DFT results

- AlCoNi in #216: PW91 (remark: another spin order may be lower) total spin moment 1.11 μB per formula unit
- HfMo4Na4O16 in #88: DFT (r2SCAN) total spin moment 0.00 μB per formula unit
- MnCoZn2 in P4/mmm: AM05 (remark: another spin order may be lower) total spin moment 4.24 μB per formula unit
- Mn2N5Ti3 in #123: DFT (r2SCAN) total spin moment 1.73 μB per formula unit
- CoF6Na in #148: BLYP+SOC (remark: another spin order may be lower) total spin moment 2.00 μB per formula unit
- CuGd2KMo4O16 in #15: DFT (r2SCAN) (remark: the magnetic order is undecided) total spin moment 0.00 μB per formula unit
- Co2FePd in #123: DFT-PBEsol total spin moment 6.43 μB per formula unit
- I5Rb7 in #160: rev-vdW-DF2 total spin moment 0.00 μB per formula unit
- CrFO3Se in #2: r2SCAN+U total spin moment 0.00 μB per formula unit
- Rb4KMg3F12 in Im-3m: DFT (r2SCAN) total spin moment 1.0 μB per formula unit
- Ac2C2Te in #12: r2SCAN+rVV10 total spin moment 0.00 μB per formula unit
- MnHgSSe in P3m1: DFT-PBEsol (remark: not the ground state) total spin moment 4.98 μB per formula unit
- Ti7TaFe8 in Pm-3m: DFT (r2SCAN) (remark: the magnetic order is undecided) total spin moment 1.15 μB per formula unit
- Sc4Si7 in P-6m2: DFT-PBEsol total spin moment 0.00 μB per formula unit
- LiMo2Ni7 in C2/m: DFT (r2SCAN) total spin moment 0.00 μB per formula unit
- SbTi in #198: DFT-PBEsol total spin moment 0.00 μB per formula unit